Calculated properties

Compound & Space group & System & Theory & Remark & Result \\
\hline
Ca1 Fe1 O3 & Imma, No. 74 & - & r2SCAN+U & - & density of states at the Fermi level 0.11 per eV per atom \\
In2 S3 Se1 Y2 & P3m1, No. 156 & - & r2SCAN+rVV10 & - & ∂E_g/∂p -55.8 meV/GPa; calculated ∂E_g/∂(ln V) 2.54 eV; bulk modulus 45.5 GPa \\
SrMg2Zn2 & I4/mmm & - & GGA-PBEsol & without LO-TO splitting & highest-frequency Γ mode without LO–TO splitting 243 1/cm \\
KC4O3N2H4I & P21/c & - & r²SCAN & - & net spin moment 0.00 μB per atom \\
Rb2KCdF6 & P21/c & - & r²SCAN & - & net spin moment 0.10 μB per atom \\
O3 Sc1 Y1 & P6₃cm, No. 185 & yttrium vacancy (V_{Y}), growth environment in which the defect forms most readily, lattice site 4b (1/3, 2/3, 0.04) & r2SCAN with HSE06 band edges & - & formation energy for E_F in the middle of the band gap 3.74 eV \\
Ca1 O6 P2 & C2/m, No. 12 & - & optPBE-vdW & - & frequency of the lowest Γ-point optical mode (negative values denote imaginary frequencies) -490.6 1/cm \\
Sr2Al3Ge & R-3m & - & GGA-PBEsol & - & frequency of the lowest Γ-point optical mode (negative values denote imaginary frequencies) 108.0 1/cm; phonon-limited basal-plane resistivity at 300 K 29.96 μΩ cm; ρ_ph(300 K) along c 33.81 μΩ cm; electronic mean free path ℓ at 300 K 6.097 nm \\